First-principles data

r²SCAN run on AlGaO3 (Pna21, orthorhombic) finished: electron DOS mass m_de = 0.34 mₑ, effective density of states for electrons at T = 300 K = 4.9e+18 per cm³, energy separation between the two lowest conduction bands = 2.15 eV, effective mass of holes = 12 mₑ, DOS effective mass m*_DOS (holes) = 13 mₑ, N_V (300 K) = 1.2e+21 per cm³
PBEsol+D3(BJ) run on LiAu2ZnAl (P3m1) finished: volume per atom = 16.1 A^3/atom
r²SCAN run on NaRbGeF6 (P312, trigonal) finished: average atomic basin volume of rubidium from Bader analysis = 27.4 Å³, average atomic basin volume of sodium from Bader analysis = 8.3 Å³, average atomic basin volume of germanium from Bader analysis = 5.5 Å³, average atomic basin volume of fluorine from Bader analysis = 16.7 Å³
r²SCAN run on CsCl-type CdLu finished: unscreened plasma energy ħω_pl = 5.1 eV, rms electron speed at E_F = 0.64 ×10⁶ m/s, Allen–Dynes logarithmically averaged phonon energy = 10 meV, Allen–Dynes root-mean-square phonon frequency ω_2 = 12 meV, electron-phonon coupling constant λ times mean square phonon energy = 38 meV², phonon energy at 50% of the integrated e-ph coupling strength λ = 12 meV
r²SCAN+SOC run on Hf4InGaC2 (R-3m), 1 + 1 superlattice (remark: doubtful: it includes the strain energy of another functional's geometry) finished: E_f = -0.84 eV per atom
r²SCAN run on SrAl3 (P63/mmc) finished: wavelength of the reflectance dip = 520 nm, dip reflectivity R_dip = 54 %
r²SCAN+rVV10 run on A15 IrTi3, (211) face finished: vacuum work function = 3.85 eV
GGA-PBEsol run on Zr3GeO8 (I-42m, tetragonal), +3.6% shear strain between [001] and [110] finished: total energy per atom referenced to zero strain = 1.462 meV/atom, shear stress = 1.208 GPa
HSE06 run on Mn2SrP2 (I4/mmm, tetragonal) finished: theoretical direct gap E_g^dir = 1.32 eV
GGA-PBEsol run on Mn2Fe5In (I4/mmm) finished: volume per atom = 11.8 A^3/atom
r²SCAN run on TaZr2C3 (P-3m1, trigonal) finished: E_f = -0.93 eV per atom
LDA run on half-Heusler NiYSb finished: theoretical direct band gap = 1.265 eV
r²SCAN run on Pd2BaS4 (P21/m, monoclinic) finished: ρ_calc = 5.05 g/cm³, formation energy with respect to competing phases = -24 meV/atom, cohesive energy (E_coh) = 4.15 eV per atom
PET-OMat-S (machine-learned potential) run on Pb3Nb4 (I4/mmm, tetragonal) finished: lowest Γ-point phonon frequency excluding acoustic modes (imaginary reported as negative) = 39.14 cm-1
PBEsol+DMFT run on Mn3Ta (P3m1, trigonal), Pb_Ta defect (next to 13 Mn and 3 Ta), 1 in 9 (remark: not the ground state) finished: largest local d moment surviving at long times in the paramagnet = 2.664 μ_B, largest instantaneous d-electron local moment = 3.107 μ_B
r²SCAN run on ThSO6H2 (Pnma, orthorhombic) finished: Fröhlich coupling constant α for holes = 8.53, average energy of the polar longitudinal-optic modes = 57 meV